Compound, Space group, Case, Theory, Remark, Result
PbZrO4, I41/a, holes, HSE06+SOC, -, maximum power factor divided by relaxation time at 300 K 7.5 ×10¹⁰ W/(m K² s); maximum power factor divided by relaxation time at 600 K 23 ×10¹⁰ W/(m K² s); maximum power factor divided by relaxation time at 900 K 37 ×10¹⁰ W/(m K² s)
orthorhombic InGaN₂, #26, n-type carriers, HSE06+SOC, -, maximum power factor divided by relaxation time at 300 K 1.5 ×10¹⁰ W/(m K² s); maximum power factor divided by relaxation time at 600 K 4.1 ×10¹⁰ W/(m K² s); maximum power factor divided by relaxation time at 900 K 7.3 ×10¹⁰ W/(m K² s)
trigonal La₃Ga₅ZrO₁₄, #150, n-type carriers, r²SCAN+SOC, -, maximum power factor divided by relaxation time at 300 K 2.8 ×10¹⁰ W/(m K² s); maximum power factor divided by relaxation time at 600 K 7.5 ×10¹⁰ W/(m K² s); maximum power factor divided by relaxation time at 900 K 12 ×10¹⁰ W/(m K² s)
Be2Sn2As3P, C2, electrons, HSE06+SOC, -, (S²σ/τ)_max at T = 300 K subject to abs(S) ≥ 100 μV/K 7.1 ×10¹⁰ W/(m K² s); (S²σ/τ)_max at T = 600 K subject to abs(S) ≥ 100 μV/K 44 ×10¹⁰ W/(m K² s)
zinc monoselenide, -, mobile holes (h⁺), r²SCAN+SOC, -, maximum power factor divided by relaxation time at 300 K 6.9 ×10¹⁰ W/(m K² s); maximum power factor divided by relaxation time at 600 K 27 ×10¹⁰ W/(m K² s); maximum power factor divided by relaxation time at 900 K 56 ×10¹⁰ W/(m K² s)
3R-WS2, R3m, holes, r²SCAN+SOC, "The undoped crystal's own electrons and holes change the coefficient by 10 μV/K or more up to 10¹⁸ per cm³ at 900 K, and the second set's often at heavier doping and lower temperature too. Those values hang on the gap, and on giving electrons and holes the same relaxation time. r2SCAN usually makes a gap too narrow. HSE06 gives these bands a gap of 1.45 eV", maximum power factor divided by relaxation time at 300 K 3.7 ×10¹⁰ W/(m K² s); maximum power factor divided by relaxation time at 600 K 13 ×10¹⁰ W/(m K² s); maximum power factor divided by relaxation time at 900 K 26 ×10¹⁰ W/(m K² s)
Y2Si2O7, P21/m, electrons, HSE06+SOC, -, maximum power factor divided by relaxation time at 300 K 2.8 ×10¹⁰ W/(m K² s); maximum power factor divided by relaxation time at 600 K 7.8 ×10¹⁰ W/(m K² s); maximum power factor divided by relaxation time at 900 K 13 ×10¹⁰ W/(m K² s)
rhombohedral CsLuS₂, #166, n-type carriers, r²SCAN+SOC, -, maximum power factor divided by relaxation time at 300 K 11 ×10¹⁰ W/(m K² s); maximum power factor divided by relaxation time at 600 K 30 ×10¹⁰ W/(m K² s); maximum power factor divided by relaxation time at 900 K 55 ×10¹⁰ W/(m K² s)
BaBi2O4, C2/m, electrons, r²SCAN+SOC, -, maximum power factor divided by relaxation time at 300 K 10 ×10¹⁰ W/(m K² s); maximum power factor divided by relaxation time at 600 K 21 ×10¹⁰ W/(m K² s); maximum power factor divided by relaxation time at 900 K 29 ×10¹⁰ W/(m K² s)
CaPdSeO6, P312, electrons, r²SCAN+SOC, -, maximum power factor divided by relaxation time at 300 K 16 ×10¹⁰ W/(m K² s); maximum power factor divided by relaxation time at 600 K 26 ×10¹⁰ W/(m K² s); maximum power factor divided by relaxation time at 900 K 27 ×10¹⁰ W/(m K² s)
15R-zinc monosulfide, -, mobile holes (h⁺), HSE06+SOC, -, maximum power factor divided by relaxation time at 600 K 26 ×10¹⁰ W/(m K² s); maximum power factor divided by relaxation time at 900 K 46 ×10¹⁰ W/(m K² s)
monoclinic Tl₄O₃, #11, n-type carriers, HSE06+SOC, -, (S²σ/τ)_max at T = 300 K subject to abs(S) ≥ 100 μV/K 4.3 ×10¹⁰ W/(m K² s); (S²σ/τ)_max at T = 600 K subject to abs(S) ≥ 100 μV/K 15 ×10¹⁰ W/(m K² s)
orthorhombic PbTi₂O₅, #59, n-type carriers, r²SCAN+SOC, -, maximum power factor divided by relaxation time at 300 K 11 ×10¹⁰ W/(m K² s); maximum power factor divided by relaxation time at 600 K 21 ×10¹⁰ W/(m K² s); maximum power factor divided by relaxation time at 900 K 28 ×10¹⁰ W/(m K² s)
triclinic C₁₀H₂₆IKN₂O₆, #2, mobile holes (h⁺), r²SCAN+SOC, "The holes are so heavy that they may hop rather than move in bands, which the calculation assumes", maximum power factor divided by relaxation time at 300 K 2.2 ×10¹⁰ W/(m K² s); maximum power factor divided by relaxation time at 600 K 1.7 ×10¹⁰ W/(m K² s); maximum power factor divided by relaxation time at 900 K 1.3 ×10¹⁰ W/(m K² s)
orthorhombic YMgInS₄, #74, mobile holes (h⁺), HSE06+SOC, -, (S²σ/τ)_max at T = 300 K subject to abs(S) ≥ 100 μV/K 12 ×10¹⁰ W/(m K² s)
Hg(NO3)(OH), P21/c, electrons, r²SCAN+SOC, -, maximum power factor divided by relaxation time at 300 K 3.5 ×10¹⁰ W/(m K² s); maximum power factor divided by relaxation time at 600 K 9.5 ×10¹⁰ W/(m K² s); maximum power factor divided by relaxation time at 900 K 17 ×10¹⁰ W/(m K² s)